{"formula": "B15PN16", "sg": "C2/m", "xc": "HSE06+D3", "magnetic moment [μB per formula unit]": 0.00}
{"formula": "Fe2Ge3", "sg": "P-4c2", "xc": "r2SCAN meta-GGA", "total magnetic moment [μB per formula unit]": 0.00}
{"formula": "monoclinic V₂Mn₅SbO₁₂", "sg": "No. 12", "xc": "PBE+U", "remark": "another spin order may be lower", "total magnetic moment [μB/formula unit]": 24.0}
{"formula": "SrCdOsO5", "sg": "C2/c", "xc": "r2SCAN meta-GGA", "magnetic moment [μB/formula unit]": 0.00}
{"formula": "orthorhombic LiRhTiO₄", "sg": "No. 26", "xc": "r2SCAN meta-GGA", "total spin moment [μB per formula unit]": 0.00}
{"formula": "trigonal Na₃Mo(PO₄)₂", "sg": "No. 164", "xc": "r²SCAN+U", "net magnetic moment [μB/formula unit]": 0.00}
{"formula": "monoclinic Li₂Sn₂Se₃", "sg": "No. 12", "xc": "r²SCAN+rVV10", "net magnetic moment [μB/formula unit]": 0.00}
{"formula": "wurtzite CuCl", "sg": "P63mc", "xc": "r2SCAN meta-GGA", "net moment per formula unit [μB]": 0.00}
{"formula": "Ne2Tl2Ca7O8", "sg": "P-3m1", "xc": "r²SCAN+rVV10", "total magnetization per formula unit [μB]": 0.00}
{"formula": "rhombohedral BaMg₄SnBi₂", "sg": "No. 166", "xc": "HSE06 hybrid DFT", "total spin moment [μB/formula unit]": 0.00}
{"formula": "LaMn2F11", "sg": "I4/mcm", "xc": "PBE+U", "net moment [μB/formula unit]": 0.00}
{"formula": "tetragonal Co₂Ni₄B", "sg": "No. 125", "xc": "r2SCAN meta-GGA", "remark": "the magnetic order is undecided", "net moment per formula unit [μB]": 5.19}
{"formula": "orthorhombic BaPbZr₂O₆", "sg": "No. 44", "xc": "r2SCAN meta-GGA", "net magnetic moment [μB per formula unit]": 0.00}
{"formula": "tetragonal Ti₂NbAu", "sg": "No. 131", "xc": "DFT-LDA", "total spin moment [μB per formula unit]": 0.00}
{"formula": "Zn16PdSn7O32", "sg": "C2/m", "xc": "r²SCANh", "total magnetic moment per formula unit [μB]": 0.00}
{"formula": "orthorhombic Fe₂Pt₃Al", "sg": "No. 65", "xc": "r2SCAN meta-GGA", "magnetic moment per formula unit [μB]": 6.88}
{"formula": "UIr3", "sg": "Pm-3m", "xc": "DFT (PBEsol)", "net magnetic moment [μB/formula unit]": 0.00}
{"formula": "triclinic Cu₃H₂Si₄CO₁₄", "sg": "No. 2", "xc": "r²SCAN+U+rVV10", "remark": "the magnetic order is undecided", "total spin moment [μB per formula unit]": 1.00}
{"formula": "CeRu4Sb12", "sg": "Im-3", "xc": "r²SCANh", "net moment per formula unit [μB]": 0.5}
{"formula": "tetragonal SrLaAl", "sg": "No. 139", "xc": "r2SCAN meta-GGA", "remark": "the magnetic order is undecided", "total spin moment per formula unit [μB]": 0.62}
{"formula": "trigonal Ga₂Sn₂O₃", "sg": "No. 147", "xc": "r²SCAN+rVV10", "remark": "the magnetic order is undecided", "magnetic moment per formula unit [μB]": 0.16}
{"formula": "Li3MoO4", "sg": "I-42m", "xc": "r2SCAN meta-GGA", "net magnetic moment [μB per formula unit]": 0.00}
{"formula": "PbHfTiSnO6", "sg": "R3m", "xc": "r2SCAN meta-GGA", "total magnetic moment [μB per formula unit]": 0.00}
{"formula": "orthorhombic LaHg₂I₃", "sg": "No. 63", "xc": "r²SCAN+rVV10", "total magnetic moment [μB/formula unit]": 0.00}